Calculated properties

tetragonal ordered Al₀.₅Ga₀.₅P (P4̄m2)
functional: SCAN
formation energy referenced to the F4̄3m phases of GaP and AlP: 2.578 meV per atom